Calculated properties

[LDA] indium(III) nitride: unit cell volume (Z = 2) = 61.08 Å³, volume per atom = 15.27 Å³
[HSE06] Rb2MgCl4 (I4/mmm): conventional cell volume = 411.5 Å³, number of atoms in the cell = 14, volume per atom = 29.39 Å³
[LAK] ScInN2 (R-3m, #166): unit cell volume (hexagonal axes) = 295.9 Å³, number of formula units Z = 6
[r2SCAN+U] NiIn2TiO6 (R3, #146): volume of the conventional unit cell (hexagonal axes, 30 atoms) = 339.6 Å³
[PBE] In3P2As (C222): unit cell volume = 654.5 Å³, number of atoms in the cell = 24, volume per atom = 27.27 Å³
[r2SCAN+rVV10] MoGa31Sb24As8 (Cm, #8): unit-cell volume (128 atoms) = 3446 Å³, volume per atom = 26.92 Å³
[PBEsol] Fe3PtCo2 (Cmmm, #65): unit cell volume = 140.7 Å³, number of formula units Z = 2, volume per atom = 11.73 Å³
[r2SCAN+rVV10] HfZnP (P21/m, #11): unit cell volume = 1309 Å³, number of atoms in the cell = 78
[r2SCAN] MgFe4Sn6 (I-42m): unit cell volume (Z = 2) = 442.1 Å³
[vdW-DF3-opt2] hexagonal YAlO3 (P63/mmc): conventional cell volume = 118.1 Å³, number of formula units Z = 2
[r2SCAN] DyTaN2 (Pnma): conventional cell volume = 200.0 Å³, number of atoms in the cell = 16
[PBE+D3] zirconium silicon sulfide (P4/nmm, #129): cell volume = 99.30 Å³, number of formula units Z = 2
[PBEsol] MgHgS2 (P-4m2, #115): unit cell volume (4 atoms) = 95.64 Å³, volume per atom = 23.91 Å³
[optB86b-vdW] BaAs4O7 (P6/mmm, #191): cell volume = 192.0 Å³, number of formula units Z = 1
[r2SCAN+rVV10] W2MoZn3Al6 (P21/m): unit cell volume (24 atoms) = 347.0 Å³
[HSE06] MgHg2SeTe2 (Cm, #8): volume of the conventional unit cell (Z = 2) = 391.2 Å³
[PET-OMat-S (machine-learned potential)] In4Ga2P3As3 (Cm): cell volume (24 atoms) = 623.9 Å³, volume per atom = 26.00 Å³
[PBEsol] Sr2HfSnO6 (P4/mmm, #123): unit cell volume (Z = 1) = 135.7 Å³
[PBEsol] Ag2CuAl2 (R3m): volume of the conventional unit cell (hexagonal axes, 15 atoms) = 229.6 Å³, volume per atom = 15.31 Å³
[TM] Zn2Hg2STe3 (P3m1, #156): volume of the conventional unit cell = 231.7 Å³, number of formula units Z = 1
[r2SCAN] Zr7O8N4 (P1, #1): unit cell volume (19 atoms) = 232.6 Å³
[PET-OMat-S (machine-learned potential)] CsW2O6 (Fd-3m, #227): unit cell volume (72 atoms) = 1163 Å³
[PBEsol] clinocervantite (antimony(III,V) oxide): volume of the unit cell (24 atoms) = 307.3 Å³
[HISS+SOC] SrZrP2O8 (P-3, #147): unit-cell volume (12 atoms) = 167.8 Å³